compound & symmetry & method & width of the transparency window above the lowest plasmon [eV] & width of the photon-energy interval showing hyperbolic behaviour [eV] & C*$_{ab}$ & CIE L* & CIE a* & b* \\
\hline
Zn$_8$BN & P3m1 & r2SCAN & 0.00 & 0.60 & 9 & 85 & 0.00 & -9 \\
PdSr$_3$Ba & Pm-3m & r2SCAN & 0.00 & 0.00 & 18 & 81 & -10 & 15 \\
rock-salt YSe & Fm-3m & r2SCAN & 0.00 & 0.00 & 46 & 82 & 3 & 46 \\
TiScN$_2$ & R-3m & r2SCAN & 0.00 & 0.38 & 29 & 57 & 23 & 17 \\
Y6B7F6 & Amm2 & r2SCAN+rVV10 & 0.00 & 1.48 & 12 & 63 & -11 & -6 \\
CuKTe$_2$ & P4/nmm & r2SCAN & 0.44 & 2.36 & 29 & 75 & -10 & 28 \\
In$_2$PtSr & Cmcm & r2SCAN & 8.51 & 0.00 & 4 & 76 & 2 & -4 \\
AgO & P4$_2$/mmc & r2SCAN & 0.38 & 0.01 & 21 & 53 & -9 & -19 \\
OsSc$_3$C$_4$ & Immm & r2SCAN & 0.00 & 0.34 & 3 & 73 & 1 & 2 \\
TaHg$_4$Cl$_6$ & P-31m & r2SCAN+rVV10 & 0.00 & 1.99 & 39 & 71 & 6 & 39 \\
B2 ZnAu & Pm-3m & r2SCAN & 0.00 & 0.00 & 2 & 85 & 1 & 0.00 \\
fluorite-type LuH2 & Fm-3m & r2SCAN+rVV10 & 0.56 & 0.00 & 31 & 43 & -12 & -29 \\
Pt2Al3Si & Pn-3m & r2SCAN+rVV10 & 0.00 & 0.00 & 48 & 88 & -7 & 48 \\
YCCl & C2/m & r2SCAN+rVV10 & 0.02 & 2.17 & 15 & 65 & 0.00 & 15 \\
Li$_3$SbTe$_8$ & I4/mmm & r2SCAN+rVV10 & 0.00 & 0.00 & 3 & 91 & -1 & 3 \\
BiPtBa & P6$_3$/mmc & r2SCAN+rVV10 & 0.00 & 0.41 & 21 & 72 & -8 & 20 \\
YHF & R-3m & r2SCAN+rVV10 & 2.70 & 0.00 & 8 & 72 & -8 & -1 \\
MoOClF & Immm & r2SCAN+rVV10 & 0.73 & 2.10 & 30 & 64 & 3 & 30 \\
Ag$_2$Na$_2$I & R-3m & r2SCAN+rVV10 & 0.38 & 1.49 & 23 & 78 & -4 & 23 \\
Y$_2$SbO$_2$ & I4/mmm & r2SCAN & 0.62 & 1.95 & 51 & 67 & 30 & 41 \\
NbInHg$_2$F$_6$ & P3 & r2SCAN+rVV10 & 1.72 & 1.58 & 5 & 75 & 4 & 3 \\
OsNaO$_2$Cl$_2$ & Amm2 & r2SCAN & 0.50 & 2.31 & 58 & 82 & -14 & 56 \\
PtAsS & P-6m2 & r2SCAN & 0.00 & 0.05 & 8 & 61 & 7 & -4 \\
ZrNaS$_2$ & R-3m & r2SCAN+rVV10 & 0.75 & 1.18 & 26 & 42 & 1 & -26 \\
Bi$_2$Li & I4/mmm & r2SCAN & 0.00 & 0.00 & 4 & 90 & -1 & 4 \\
LiBi & P4/mmm & r2SCAN & 0.00 & 1.17 & 7 & 86 & 7 & 0.00 \\
SrLiPo$_3$ & Cmcm & r2SCAN+rVV10 & 0.05 & 2.28 & 46 & 83 & -9 & 45 \\
NiSrSi & Pnma & r2SCAN+rVV10 & 0.00 & 0.00 & 7 & 73 & -1 & 7 \\
Na$_6$SeI & Amm2 & r2SCAN+rVV10 & 1.07 & 1.15 & 20 & 63 & 1 & 20 \\
Ca$_2$N & R-3m & r2SCAN+rVV10 & 0.48 & 1.01 & 2 & 52 & -2 & -1 \\
Al$_3$GaNi$_3$Si$_2$ & I-4m2 & r2SCAN & 0.00 & 0.00 & 23 & 63 & 23 & -5 \\
BaNb2O5 & Cmmm & r2SCAN & 1.56 & 1.29 & 26 & 69 & -9 & 24 \\